Computed values

- NbOF in P21/c: DFT (r2SCAN) volume per atom 12.9 Å³/atom
- gallium(II) sulfide in P-6m2, nitrogen atom occupying a sulfur lattice site, site 2i at 2/3 1/3 0.15, in the growth that favours it most: r2SCAN+rVV10 with HSE06 band edges formation energy at the VBM for charge state 0 2.09 eV, formation energy at the VBM for charge state -1 2.67 eV